1. FeSi2O5 (Cccm): r²SCAN+U total magnetic moment 0.00 μB/formula unit
2. barium gadolinium nickel oxide Ba2GdNiO6 (Fm-3m): r²SCAN+U total magnetic moment 1.0 μB/formula unit
3. Ba5Zn3O (P4/mmm): r²SCAN+rVV10 total magnetic moment 0.00 μB/formula unit
4. barium cobalt tungsten oxide Ba2CoWO6 (Fm-3m): r²SCAN+U (remark: in its own antiferromagnetic order) total magnetic moment 0.00 μB/formula unit
5. terbium nickel boride Tb3Ni7B2 (P6_3/mmc): r2SCAN (remark: 4f moments left out) total magnetic moment 0.00 μB/formula unit
6. In3AsP2 (Imm2): r²SCANh total magnetic moment 0.00 μB/formula unit
7. europium copper phosphide EuCu4P3 (P4/mmm): HSE06 total magnetic moment 6.84 μB/formula unit
8. intermetallic Ti5TaAl2 (Pbam): r2SCAN total magnetic moment 0.00 μB/formula unit
9. NaOH·2H2O (Cm): r²SCAN+rVV10 total magnetic moment 0.00 μB/formula unit
10. intermetallic YAg4Zn2 (I4/mmm): r2SCAN total magnetic moment 0.00 μB/formula unit
11. Ni7Au2 (P-31m): r2SCAN total magnetic moment 4.69 μB/formula unit
12. TiRe3S6Te2 (P3m1): BEEF-vdW total magnetic moment 0.00 μB/formula unit
13. tantalum nickel boride TaNiB (Cmcm): r2SCAN total magnetic moment 0.00 μB/formula unit
14. Sr2Fe4P3Br3 (Amm2): LDA (remark: another spin order may be lower) total magnetic moment 9.12 μB/formula unit
15. lithium cobalt nitride Li5CoN3 (C2/m): r2SCAN total magnetic moment 0.00 μB/formula unit
16. GeNi6Ga (P4/mmm): PBEsol total magnetic moment 0.83 μB/formula unit
17. Hf2SnVO8 (Cmm2): WC (remark: another spin order may be lower) total magnetic moment 1.00 μB/formula unit
18. intermetallic TiCo3Ga2 (P4/mmm): r2SCAN total magnetic moment 0.00 μB/formula unit
19. Ba7Hg2Zn4Hf4O21 (I-4m2): r2SCAN total magnetic moment 0.00 μB/formula unit
20. SnI2·3H2O (C2): rev-vdW-DF2 total magnetic moment 0.00 μB/formula unit
21. tin germanide SnGe2 (P-3): r2SCAN total magnetic moment 0.00 μB/formula unit
22. Li4Be2P2Se (P-3m1): HSE06+D3 total magnetic moment 0.00 μB/formula unit
23. Sc6MnGeN (F-43m): PBEsol+SOC (remark: another spin order may be lower) total magnetic moment 3.06 μB/formula unit
24. barium calcium manganese oxide BaCaMnO4 (I4mm): r²SCAN+rVV10 total magnetic moment 0.00 μB/formula unit